ZnGa2ON2 (space group P3m1) (temperature: 300) was studied in Boltzmann equation in r²SCAN+rVV10, where its average lattice thermal conductivity at 300 K (r2SCAN+rVV10) equals 56.6 W/(m K), its lowest directional κL at 300 K (r2SCAN, phonon BTE) equals 33.63 W/(m K), its κL,max/κL,min at 300 K (r2SCAN, BTE) equals 2.03, its mean relative phonon linewidth at 300 K (BTE, r2SCAN) equals 0.60 % and its relative coherence contribution to the lattice thermal conductivity at 300 K (BTE, r2SCAN) equals 0.32 %.